First-principles data

Cd5Hg3Te8 [Cm], Zn substituting for Hg (site 1 of 3), 1 in 6 | r2SCAN+D3(BJ) | calculated largest energy gap near the Fermi level: 0.515 eV | calculated energy separation between the highest filled and lowest empty states: 0.515 eV
CoSnO3 [R-3] | HSE06 | lowest zone-center optical phonon frequency (negative if imaginary): 137.2 1/cm
Ga7AlSb8 [#216] | r2SCAN+rVV10 | bulk-to-shear modulus ratio: 1.63 | longitudinal sound velocity: 4.34 km s⁻¹ | sound velocity vT (shear mode): 2.52 km s⁻¹ | average sound velocity: 2.80 km s⁻¹ | characteristic Debye temperature Θ: 273 K | amorphous limit of the lattice thermal conductivity: 0.56 W/m·K
GaSnO2 [#12] | r2SCAN+rVV10 | magnetic moment: 0.00 μ_B/atom
InAsS3 [Pnma] | r2SCAN+rVV10 | compression modulus: 28 GPa
double perovskite Mn2FeSbO6 | r2SCAN+U | vibrational free energy at 50 K: 63 meV/atom | vibrational free energy at 100 K: 62 meV/atom | vibrational free energy at 200 K: 52 meV/atom | vibrational free energy at 298 K: 36 meV/atom | vibrational free energy at 600 K: -53 meV/atom | vibrational free energy at 1000 K: -225 meV/atom
Sr2RhTaO6 [#87] | r2SCAN | convex hull distance ΔE_hull: 0.0 meV/atom | atomization energy per atom: 6.15 eV atom⁻¹ | density: 7.37 g/cm3 | formation enthalpy with spin-orbit coupling: -2.748 eV atom⁻¹
C20H28N2O10 [#2] | r2SCAN+rVV10 shifted to the HSE06 gap | direct-transition absorption onset at α = 1 × 10⁴ cm⁻¹: 4.58 eV | calculated E_onset − Eg: 0.12 eV | direct-transition absorption onset at α = 10 × 10⁴ cm⁻¹: 4.58 eV | linear absorption coefficient (direct transitions, 589 nm): 0.00 per μm | ideal solar cell efficiency for a 0.5 μm thick absorber with direct absorption only: 0.0 %
C14H8Cu2N6O [C2/c], neutral N vacancy, site 8f at 0.13 0.18 0.13, N-rich | r2SCAN+rVV10 | formation enthalpy: 1.54 eV
Hg2CdSe3 [#9], hole transport | r2SCAN + spin-orbit coupling (remark: The undoped crystal's own electrons and holes change the coefficient by 10 μV/K or more up to 10¹⁹ per cm³ at 300 K, up to 10²⁰ at 600 K and up to 10²⁰ at 900 K, and the second set's often at heavier doping and lower temperature too. Those values, of which some even have their sign reversed, hang on the gap, and on giving electrons and holes the same relaxation time. r2SCAN can close a real gap) | maximum power factor divided by relaxation time at 300 K: 8.4 ×10¹⁰ W/(m K² s) | maximum power factor divided by relaxation time at 600 K: 27 ×10¹⁰ W/(m K² s) | maximum power factor divided by relaxation time at 900 K: 47 ×10¹⁰ W/(m K² s)
KLi2As [#160] | BLYP | conduction-band effective mass: 0.17 m_0
IrTa9S20 [#2] | r2SCAN+rVV10 | barrier height for layer gliding: 2.34 meV Å⁻² | interlayer sliding barrier (at the harder gap if there are two): 2.34 meV Å⁻²
Cu6HfTaTe7I [#8] | r2SCAN+rVV10 | r2SCAN Boltzmann-transport lattice thermal conductivity κl along the best-conducting direction at 300 K: 2.05 W/m·K
NaGe2N3 [#36] | an optimally tuned hybrid with spin-orbit coupling | calculated VBM–CBM gap: 4.51 eV
α′-Ga2S3 [#9], n-type conduction | HSE06 + spin-orbit coupling | S at carrier concentration 1e+19 cm⁻³ and T = 600 K: -232 uV/K | S at carrier concentration 1e+20 cm⁻³ and T = 600 K: -88 uV/K
RbNaHfBr6 [#163] | r2SCAN+rVV10 | mean atoms-in-molecules (AIM) charge on Rb: 0.86 e | mean atoms-in-molecules (AIM) charge on Na: 0.87 e | mean atoms-in-molecules (AIM) charge on Hf: 2.35 e | mean atoms-in-molecules (AIM) charge on Br: -0.68 e
A15 Nb3Pt (100) | r2SCAN | surface energy γ: 2.51 J/m2
ScMgHf2N [#123] | r2SCAN | absorption cross section per unit volume of a small sphere in water from 400 to 700 nm: 15 μm²/μm³ | absorption cross section per unit volume of a small sphere in water from 700 to 1350 nm: 5.1 μm²/μm³
Y6Sb3As2Te [C2/m] | r2SCAN+rVV10 | Te 5p contribution to N(EF) in states per eV per Te atom: 0.047
Ba3Co2O8 [#166] | r2SCAN+U | elastic modulus c11: 118 GPa | elastic modulus c12: 57.9 GPa | elastic modulus c13: 52.0 GPa | elastic modulus c33: 142 GPa | elastic modulus c44: 36.9 GPa | elastic modulus c14: -7.7 GPa
Cr3Ir [#223] | r2SCAN | Curie–Weiss θ: -2430 K
Ni14RuZn5N4 (001) [#83] | r2SCAN | E_ads(N) from r2SCAN: -1.64 eV | E_ads(O) from r2SCAN: -0.42 eV | E_ads(N) − E_ads(O) (r2SCAN): -1.22 eV
In3Ga5 [#123] | r2SCAN | ρλ figure of merit along the worst transport axis: 8.53 ×10⁻¹⁶ Ω m²
Ba2Au3AlGe4 [#115] | r2SCAN | Ba-site Vzz: 4.61 ×10²¹ V/m² | EFG asymmetry parameter η at the Ba site: 0.55 | absolute value of eQV_zz/h at the barium nucleus: 26.3 MHz | highest-frequency Ba NQR line: 13.8 MHz | Al-site Vzz: -1.59 ×10²¹ V/m² | EFG asymmetry parameter η at the Al site: 0.00